DFT results

BO3SbSr3 in P6_3/mmc, temperature: 600 K
functional: DFT-r2SCAN
frequency below which heat is carried in 100 nm grains (50%): 62 cm-1
frequency below which heat is carried in 100 nm grains (90%): 152 cm-1

BBaFO3Zn in P-6, O 1s, reference: IrO2, in space group 136
functional: DFT-r2SCAN
binding energy from the valence band top: 529.06 eV
binding energy shift: -0.94 eV
initial state part of the shift: -3.46 eV
screening part of the shift: 2.51 eV

Co4Ni3Pd3 in P3m1
functional: vdW-DF2
remark: doubtful: it includes the strain energy of another functional's geometry
energy of formation: 0.20 eV/atom

Sr4CaTe5 in R-3m
functional: SevenNet-l3i5 (machine-learned potential)
shear modulus (Hill average): 15.80 GPa
Young's modulus (Hill average): 40.84 GPa
elastic constant C11: 52.96 GPa
elastic constant C12: 20.94 GPa
elastic constant C13: 25.00 GPa
elastic constant C33: 47.71 GPa

AgMnO7V2 in C2
functional: r2SCAN+U
effective density of valence states at 300 K: 1e+20 per cm³
distance to the next valence band of its spin: 0.58 eV
distance to the valence top of the other spin: 0.07 eV

C12H26O2 in P2_1/c
functional: r2SCAN+rVV10
mean electron mass: 3.20 m_e

Ag3Ga2Mg3 in P-62m
functional: DFT-r2SCAN
absorption of a small sphere in water (400 to 700 nm): 11 μm²/μm³
absorption of a small sphere in water (700 to 1350 nm): 2.4 μm²/μm³

BaO12Sn4Zn3 in Im-3, vacant barium site, growth conditions most conducive to defect formation
functional: r2SCAN with HSE06 band edges
remark: further charges may be stable
formation energy with Fermi level in mid gap: 2.13 eV

O4PRh in Imma
functional: DFT-r2SCAN
electron mass (along b): 0.39 m_e
electron mass (along a): 12 m_e
electron mass (along c): 17 m_e

Mn3TaZr2 in P4/mmm, +1.6% strain along the [001] axis, no transverse cell relaxation
functional: optPBE-vdW
net moment: 0.17 μB/atom

AlNb2Ru4Ti in R-3m, (0001) in-plane biaxial strain of +2%, no out-of-plane cell relaxation
functional: DFT-HSE06
theoretical band gap: 0.00 eV

Ca2Ta2O7 in Fd-3m, -0.5% uniaxial strain along [110]
functional: DFT-HSE06
density: 6.485 g/cm³
mean distance to the nearest neighbour: 2.048 Å
shortest distance from O to its first shell of neighbours: 1.966 Å
longest distance from O to its first shell of neighbours: 2.261 Å
mean transverse strain: 0.114 %

C15H12CrN2O2S2 in P-1
functional: r2SCAN+rVV10
mean Bader charge (N): -1.36 e
mean Bader charge (H): 0.07 e
mean Bader charge (Cr): 1.18 e
mean Bader charge (C): 0.13 e
mean Bader charge (O): -1.22 e
mean Bader charge (S): 0.60 e

Li2Pt3Sb2 in R3m
functional: DFT-r2SCAN
electrons per atom (filled shells, Pt 5d): 9.2
band centre from the Fermi level (filled shells, Pt 5d): -3.66 eV
electrons per atom (filled shells, Sb 5s): 1.6
band centre from the Fermi level (filled shells, Sb 5s): -10.39 eV
electrons per atom (filled shells, Sb 5p): 3.5
band centre from the Fermi level (filled shells, Sb 5p): -4.44 eV

Li4CoPtO6 in C2
functional: r2SCAN+U
other spins edge below the valence band top: 0.02 eV
other spins edge above the conduction band bottom: 0.16 eV

CdCsTbTe3 in Cmcm
functional: r2SCAN+rVV10
mean on site force constant (Cs): 24 N/m
mean on site force constant (Tb): 85 N/m
mean on site force constant (Cd): 82 N/m
mean on site force constant (Te): 82 N/m

OF2 in I41/amd
functional: HSE06+D3
lowest optical phonon at the zone centre (negative if imaginary): -31.50 cm⁻¹

I6InZr in C2
functional: r2SCAN+rVV10
mean electron mass: 2.40 m_e

HfN4Zr2 in Pnma
functional: DFT-r2SCAN
bulk modulus: 223 GPa

B4Gd2IrRh in P2_1/m
functional: r2SCAN+rVV10
bulk modulus: 190 GPa

BiLiOSr2 in P4/mmm
functional: DFT-r2SCAN
mean electron mass: 0.20 m_e

CV2 in P-3m1, Sn substituting for V, 16.7% Sn
functional: DFT-HSE06
remark: doubtful: the average over energy may be far from the value at the Fermi level itself, and can even change the other way
density of states within about 0.4 eV of the Fermi level: 0.370 states/eV per atom

Cd3Se4Zn in P-43m, vacant selenium site, growth conditions most conducive to defect formation
functional: r2SCAN+rVV10 with HSE06 band edges
formation energy with Fermi level at valence band top (charge +2): -0.33 eV
formation energy with Fermi level at valence band top (charge +1): 1.05 eV
formation energy with Fermi level at valence band top (charge 0): 1.33 eV
formation energy with Fermi level at valence band top (charge -1): 3.66 eV
formation energy with Fermi level at valence band top (charge -2): 5.72 eV

GeMn2Pd5 in Pbam
functional: DFT-r2SCAN
states at the Fermi level per eV per atom of its element (Mn 3d): 0.071
states at the Fermi level per eV per atom of its element (Pd 4d): 0.12
states at the Fermi level per eV per atom of its element (Ge 4s): 0.063
states at the Fermi level per eV per atom of its element (Ge 4p): 0.33

F6PbSr in Fm-3m
functional: DFT-HSE06
theoretical band gap: 6.18 eV

Ca5ZnIn4, (110) film, about 8 Å thick, with Tl for the outermost In
functional: DFT-r2SCAN
theoretical band gap: 0.00 eV

AlLiMo2O8 in P-1, holes in the valence band
functional: r2SCAN + SOC
remark: The holes are so heavy that they may hop rather than move in bands, which the calculation assumes
Seebeck coefficient at 300 K (doping 1e+18 per cm³): 798 μV/K
Seebeck coefficient at 300 K (doping 1e+19 per cm³): 599 μV/K
Seebeck coefficient at 300 K (doping 1e+20 per cm³): 401 μV/K
Seebeck coefficient at 300 K (doping 1e+21 per cm³): 208 μV/K

Br6CsIn2Pu in P1
functional: r2SCAN+U
energy of formation: -1.50 eV/atom

Y2Zn5Ga in Cmcm
functional: DFT-r2SCAN
interband ε2 (0.5 eV): 101
interband ε2 (0.75 eV): 54
interband ε2 (1 eV): 33
interband ε2 (1.25 eV): 28
interband ε2 (1.5 eV): 26
interband ε2 (2 eV): 15

MgO6PtSr2 in R-3
functional: DFT-r2SCAN
mean field temperature: 176 K
Curie Weiss temperature: 176 K
magnon bandwidth: 103 meV

CrAuSn4 in P4/mcc
functional: DFT-r2SCAN
electrons per atom (filled shells, Sn 5p): 2.5
band centre from the Fermi level (filled shells, Sn 5p): -3.31 eV

beta-Ga2O3 in C2/m, cobalt in an interstitial position
functional: DD-RSH-CAM
remark: further charges may be stable
zero phonon line (electron capture at charge +3): 3.53 eV
relaxation energy (electron capture at charge +3): 1.21 eV
mean phonon energy (electron capture at charge +3): 80 meV
lower bound on the Huang Rhys factor (electron capture at charge +3): 15.1
classical barrier to nonradiative capture (electron capture at charge +3): 1.11 eV
emission peak if radiative (electron capture at charge +3): 2.32 eV